r2SCAN meta-GGA predicts that Cu₂Co₅Ru in Immm has a net magnetic moment of 1.35 μB per atom. r2SCAN+rVV10 gives CrMgRbF₆ in P312 a net magnetic moment of 0.33 μB per atom. r2SCAN meta-GGA predicts that CuCaAs in Pnma has a net magnetic moment of 0.00 μB per atom. r2SCAN meta-GGA predicts that Cu2InBS4 in I-42m has a net magnetic moment of 0.00 μB per atom. r2SCAN meta-GGA predicts that Fe₁₇Gd₂C₃ in R-3m has a net magnetic moment of 1.26 μB per atom. r2SCAN+U gives TiCrF₆ in I4/mmm a net magnetic moment of 0.00 μB per atom. r2SCAN meta-GGA predicts that Ta4CrSi3 in I4/mcm has a net magnetic moment of 0.00 μB per atom. r2SCAN+D4 gives BiOSe in I4/mmm a net magnetic moment of 0.00 μB per atom. DFT (PBEsol) gives neptunium dihydride in Fm-3m (remark: not the ground state) a net magnetic moment of 1.27 μB per atom. DFT-LDA gives Ta₂Hf₂C₃ in R-3m a net magnetic moment of 0.00 μB per atom. DFT (PBEsol) gives Co3Pt2PdNi2 in Pmmm a net magnetic moment of 1.01 μB per atom. r2SCAN+rVV10 gives Ga₄La₃Ba in P2₁/m a net magnetic moment of 0.00 μB per atom. r2SCAN+SOC gives Al₃Co₅ in Im-3m a net magnetic moment of 0.75 μB per atom. r2SCAN+rVV10 gives ReLiCsBr₆ in P-31c a net magnetic moment of 0.00 μB per atom. r2SCAN+U+rVV10 predicts that VSn₂KF₈ in P-1 has a net magnetic moment of 0.17 μB per atom. r2SCAN meta-GGA gives Ga₂Pt₄Cr in Pnma a net magnetic moment of 0.00 μB per atom. r2SCAN+U predicts that Mn₃OF₅ in C2/m has a net magnetic moment of 1.56 μB per atom. r2SCAN+rVV10 predicts that C₃N in C2/m has a net magnetic moment of 0.00 μB per atom. r2SCAN+rVV10 gives SnIn₃O₆ in R3 a net magnetic moment of 0.00 μB per atom. r2SCAN meta-GGA predicts that Lu₂Sr₂O₅ in Cmcm has a net magnetic moment of 0.00 μB per atom. r2SCAN+U predicts that UNa₂Rb₃F₉ in P-3m1 has a net magnetic moment of 0.13 μB per atom. r2SCAN+U gives NbTiO₄ in P2₁/c a net magnetic moment of 0.00 μB per atom. r2SCAN meta-GGA gives Pd₆NiCr₂ in Fmmm a net magnetic moment of 0.00 μB per atom. r2SCAN+U gives RuCr₂BaO₆ in Ama2 a net magnetic moment of 0.40 μB per atom.